DFT results

formula; space group; functional; reflectance at 450 nm [%]; reflectance at 550 nm [%]; reflectance at 633 nm [%]; reflectance at 650 nm [%]
Y2MgPt4Ge3; P-4m2; r²SCAN; 37; 42; 45; 46
Cr2AlB6; P6/mmm; r²SCAN; 48; 52; 49; 49
monoclinic PdIr5Zr6; P2/m; r²SCAN; 39; 45; 59; 60
monoclinic La6N2Se3S; C2/m; r²SCAN; 19; 9; 15; 23